At the DFT-r2SCAN level, LaCu$_2$Ge$_2$ (I4/mmm, no. 139) shows a cell volume (Z = 2) of 180.8 Å³.
According to DFT-PBEsol, In$_3$GaAsSb$_3$ (R3m, no. 160) has a cell volume (hexagonal axes) of 755.6 Å³ and a number of formula units Z of 3.
At the DFT-PBE level, Ge2Bi2Te5 (Cm) shows a cell volume of 608.9 Å³ and a number of atoms in the cell of 18.
At the DFT-PBEsol level, BeHgZnS3 (P3m1) shows a cell volume of 115.9 Å³ and a number of atoms in the cell of 6.
At the DFT (LDA) level, Ge$_2$N$_2$O (I4/mmm, no. 139) shows a cell volume of 130.9 Å³ and a number of formula units Z of 2.
According to DFT-PBEsol, HgZnS$_2$ (Pna2$_1$, no. 33) has a cell volume of 352.1 Å³ and a number of formula units Z of 4.
According to SevenNet-l3i5 (machine-learned potential), CaHfPb$_2$O$_6$ (F$\bar{4}$3m, no. 216) has a cell volume of 589.8 Å³, a number of atoms in the cell of 40 and a volume per atom of 14.74 Å³.
At the r2SCAN+rVV10 level, SnReSe$_4$ (C2/m, no. 12) shows a cell volume of 290.9 Å³, a number of formula units Z of 2 and a volume per atom of 24.24 Å³.
According to MACE-MPA-0 (machine-learned potential), InSe (P4$_1$2$_1$2, no. 92) has a cell volume of 603.8 Å³, a number of atoms in the cell of 16 and a volume per atom of 37.74 Å³.
According to r2SCAN+rVV10, Pr$_2$CoN$_3$ (Immm, no. 71) has a cell volume (Z = 2) of 170.3 Å³.
According to DFT-PBE, HgNi5Nd (Pnma, #62) has a cell volume (Z = 4) of 415.5 Å³.
According to DFT-r2SCAN, Cd$_4$MgHgSe$_4$Te$_2$ (Pmm2, no. 25) has a cell volume of 367.3 Å³ and a number of atoms in the cell of 12.